DFT results

## Co$_7$Ga$_6$Zr$_4$ (space group Im$\bar{3}$m)
DFT (r2SCAN) results
average volume per atom: 14.7 A^3/atom

## Al$_5$Fe$_2$V (space group I4/mmm)
DFT (r2SCAN) results
average Bader charge of V: -0.06 e
average Bader charge of Fe: -1.16 e
average Bader charge of Al: 0.48 e

## InPS$_4$ (space group C2/m)
r2SCAN+rVV10 results
minimum P–S interatomic distance: 2.03 Å
minimum In–S interatomic distance: 2.55 Å

## Ta2V3Si (space group P63/mmc)
PBEsol with spin–orbit coupling results
energy below which phonons contribute half of the electrical resistivity at 77 K: 15 meV

## germanium/ZnS$_{1-x}$Te$_x$ (x = 0.5625) heterostructure grown on Ge(110)
HSE06 with spin–orbit coupling results
E$_v$(Ge) - E$_v$(ZnS$_{0.4375}$Te$_{0.5625}$): 0.940 eV
calculated E$_g$(Ge): 0.716 eV
calculated E$_g$(ZnS$_{0.4375}$Te$_{0.5625}$): 2.045 eV

## HfNi4Ga3 (space group P4/mmm)
DFT (r2SCAN) results
orbital-resolved DOS at E$_F$ for Hf 5d (eV⁻¹ per Hf atom): 0.57
orbital-resolved DOS at E$_F$ for Ni 3d (eV⁻¹ per Ni atom): 0.50
orbital-resolved DOS at E$_F$ for Ga 4s (eV⁻¹ per Ga atom): 0.052
orbital-resolved DOS at E$_F$ for Ga 4p (eV⁻¹ per Ga atom): 0.25

## NiO$_8$PbS$_2$ (space group C2/m)
r2SCAN+U results
main component V$_{zz}$ of the EFG tensor at Pb: -19.5 ×10²¹ V/m²
electric field gradient asymmetry η at the lead nucleus: 0.16
main component V$_{zz}$ of the EFG tensor at Ni: -1.84 ×10²¹ V/m²
electric field gradient asymmetry η at the nickel nucleus: 0.15
absolute value of the nuclear quadrupole coupling constant of nickel: 7.21 MHz
highest zero-field quadrupole resonance frequency of the Ni nuclei: 3.62 MHz

## a-Ge$_{43}$Sb$_{23}$Te$_{16}$Se$_{18}$ (at.%)
r2SCAN with HSE06's shift results
remark: a learned potential made the glass
refractive index at 1550 nm: 4.673